First-principles data

1. BiEuSb [#63], 151Eu Mössbauer spectrum: r²SCAN+rVV10 Eu isomer shift relative to EuF3 -10.1 mm/s, e²qQ for Eu 2.60 mm/s, main component V_zz of the EFG tensor at Eu 2.07 ×10²¹ V/m², Eu quadrupolar asymmetry parameter η_Q 0.77